Calculated properties

Calculations on RuSrP (P4/nmm) with GAM yield a unit-cell volume (6 atoms) of 143.1 Å³.

Calculations on MnAgTe2 (Cm) with r²SCAN yield a cell volume of 216.7 Å³ and a number of formula units Z of 2.

Calculations on In2SeS (R3m) with PBE+D3(BJ) yield a volume of the conventional unit cell (hexagonal axes) of 333.2 Å³ and a number of formula units Z of 3.

Calculations on RuB2-type osmium diboride with PBEsol yield a cell volume V of 54.57 Å³ and a number of formula units Z of 2.